monoclinic Hf4RhPd3 (No. 6) was studied in DFT-r2SCAN, where its worst-axis resistivity scaling figure of merit ρ_0 × λ equals 18.2 ×10⁻¹⁶ Ω m². tetragonal BaSr2AlO4F (No. 140) was studied in DFT-r2SCAN, where its mean atomic volume equals 14.8 Å^3/atom. triclinic NaTl2TiCl6 (No. 2) was studied in r2SCAN+U+rVV10, where its Ti-projected spin moment magnitude from a calculation with spin-orbit coupling equals 0.83 Bohr magnetons. Within DFT-r2SCAN, Na2AgAlP2 (Ibam) is found to have a m_h* (∥ c) of 0.22 m_0, a hole mass along the a-axis of 0.47 m_0 and a m*_h,b of 3.2 m_0. Within r2SCAN with HSE06 band edges, interstitial C in Al3BC3 (P63cm) is found to have a (2+/+) defect level above the top of the valence band of 0.48 eV, a (2+/+) defect level below the bottom of the conduction band of 2.09 eV, a (+/2-) defect level above the top of the valence band of 1.28 eV and a (+/2-) defect level below the bottom of the conduction band of 1.29 eV. Within DFT-r2SCAN, tetragonal Fe2AlB2 (No. 127) is found to have a CIE L* of 74, a colour parameter a* of 4 and a CIE b* of 2. monoclinic Nb2Ni3Pt4 (No. 12) was studied in DFT-r2SCAN, where its absorption cross section per particle volume (C_abs/V) for a small sphere immersed in water, 400 to 700 nm equals 7.8 μm²/μm³ and its absorption cross section per particle volume (C_abs/V) for a small sphere immersed in water, 700 to 1350 nm equals 3.5 μm²/μm³. Within r2SCAN + spin-orbit coupling, monoclinic CrTiSe3 (No. 11) is found to have a spin magnetization μ₀M of 0.45 T. rhombohedral CdAl4As4S (No. 160) was studied in mTASK, where its theoretical energy gap equals 2.90 eV. tetragonal InB4P3As2 (No. 119) was studied in PET-MAD-S 1.6 (machine-learned potential) (remark: without LO-TO splitting), where its ω_max(Γ) equals 800 cm⁻¹. bilayer La2TeI2 was studied in r2SCAN+rVV10, where its work of adhesion equals 0.207 J/m2, its shear stiffness equals 9.6 GPa/nm and its interlayer gap between outermost atomic planes equals 3.323 Å. hexagonal Zr5Zn3In (No. 193) was studied in DFT-r2SCAN, where its zinc electric field gradient (V_zz) equals 4.92 ×10²¹ V/m², its EFG asymmetry parameter η at the Zn site equals 0.63, its magnitude of C_Q(Zn) equals 14.5 MHz, its highest NQR transition frequency for Zn equals 4.08 MHz, its indium electric field gradient (V_zz) equals 4.36 ×10²¹ V/m² and its EFG asymmetry parameter η at the In site equals 0.00. monoclinic La3Ni4Si2 (No. 12) was studied in DFT-r2SCAN, where its elastic stiffness C44 equals 37.8 GPa, its elastic stiffness C55 equals 31.7 GPa, its elastic stiffness C66 equals 12.9 GPa, its elastic stiffness C15 equals -8.2 GPa, its elastic stiffness C25 equals -7.4 GPa and its elastic stiffness C35 equals 11.9 GPa. Cs2PtC2 (10-10) with a SrO (100) overlayer was studied in r2SCAN+rVV10, where its interfacial work of separation equals 0.234 J/m2, its closest atomic contact across the interface equals 3.24 Å and its potential step due to the interface dipole equals 0.668 eV. Within DFT-r2SCAN, tetragonal Rh2HfIn (No. 123) is found to have a nearest-neighbour bond length d(Rh–Hf) of 2.78 Å and a nearest-neighbour bond length d(Rh–In) of 2.82 Å. Within SCAN, Bi_Si in hexagonal yttrium disilicide (1 in every 16 substituted) is found to have a mean density of states in a window of roughly ±0.4 eV centred on E_F of 0.478 states/eV per atom. amorphous Te65Sb19As9Se7 was studied in r2SCAN+rVV10 (remark: a learned potential made the glass; its conductivities tend to be high), where its Cahill-Watson-Pohl minimum thermal conductivity at T = 300 K equals 0.23 W/(m K), its high-temperature limit of the Cahill-Pohl minimum thermal conductivity equals 0.23 W/(m K), its longitudinal speed of sound equals 2.17 km s⁻¹ and its shear-wave velocity V_S equals 1.15 km s⁻¹. Within DFT-r2SCAN, the (110) surface of Ta4Al5 (I4/mmm) (12.5 Å film) is found to have a surface formation energy of 2.54 J/m2. triclinic Ag2VO2(AsO4) (No. 2) was studied in DFT-r2SCAN, where its constant-volume specific heat capacity at 298 K equals 0.435 J/g·K. Au(AsF6)F (Imma) was studied in DFT-r2SCAN, where its ΔH_f equals -1.82 eV/atom. SrLuO4 (Cm) was studied in DFT-r2SCAN (remark: doubtful: a missing or small moment may come from starting with too little spin, or none), where its lowest Γ-point phonon frequency excluding acoustic modes (imaginary reported as negative) equals 97.58 cm⁻¹. tetragonal Ag8Tl (No. 139) was studied in BEEF-vdW, where its ΔH_f equals 0.05 eV/atom. triclinic ScAlGe3O9 (No. 2) was studied in DFT-r2SCAN, where its ΔH_f equals -2.40 eV/atom. monoclinic lead molybdate (No. 14) was studied in r2SCAN, intrinsic part, bands filled at 300 K, where its σ_SH (r2SCAN) equals -2 ħ/e S/cm and its σ_SH (r2SCAN, spin ∥ spin current) equals 0 ħ/e S/cm. The (0001) surface of 1T-SiTe2 (P-3m1) (ending in Te over Si) was studied in r2SCAN+rVV10, where its workfunction equals 5.07 eV. TaCu3 (P-6m2) was studied in TM, where its mean atomic volume equals 13.4 Å^3/atom. orthorhombic Zr3Rh4Ge4 (No. 71) was studied in DFT-r2SCAN, where its density of electronic states at ε_F equals 0.52 per eV per atom. Within DFT-r2SCAN, monoclinic Zr8CO3 (No. 12) is found to have a mean atomic volume of 16.4 Å^3/atom. Within r2SCAN+rVV10, tetragonal BaGa2Te4 (No. 97) (elements: metals) (remark: another defect is cheaper) is found to have a lowest E_f (antisite pair) of 3.81 eV. Within DFT-r2SCAN, tetragonal ZrIrGa5 (No. 123) is found to have a mean atomic volume of 17.0 Å^3/atom. Within DFT-r2SCAN, tetragonal La2MnIr4Si3 (No. 115) is found to have a magnitude of C_Q(Mn) of 21.0 MHz and a highest NQR transition frequency for Mn of 6.31 MHz. Within DFT-r2SCAN, the (010) surface of orthorhombic Mo3Ge2Si4 (No. 71) is found to have a workfunction of 4.69 eV.